DFT results

C₉H₁₁BrN₂O₃ (P1̄) was studied in r2SCAN+rVV10, where its energy above hull equals 230 meV/atom, its cohesive energy equals 4.72 eV/atom and its density equals 1.83 g/cm³.
HfTi₃Zn₈ (P3m1) was studied in r²SCAN, where its sizes of spin moments (with spin-orbit coupling, Hf) equals 0.43 μB and its net spin moment (with spin-orbit coupling) equals 5.34 μB per formula unit.
Within BEEF-vdW, rhombohedral antimony (R3̄m) is found to have a theoretical band gap of 0.00 eV. As measured, Sb (amorphous) has a band gap of 0.1 eV.
Within r2SCAN+U, Fe₃Mg₂O₈ (C2/m) is found to have a nearest neighbours (Fe–O) of 1.84 Å and a nearest neighbours (Mg–O) of 2.06 Å.
Within r²SCAN, HfSn2 (P6222) (remark: without LO-TO splitting) is found to have a top optical phonon of 172 cm-1.
BiCMgY₂ (P4/mmm) was studied in r²SCAN, where its band centre from the Fermi level (filled shells, Bi 6p) equals -3.54 eV.
Within r²SCAN, InN₂Sc (R3̄m) (+1.6% equibiaxial strain in (0001)) is found to have a volume of 12.4 Å³/atom.
Within GAM, BaAg2Pd (Cmcm) is found to have a density of states within about 0.2 eV of the Fermi level of 0.388 states/eV per atom.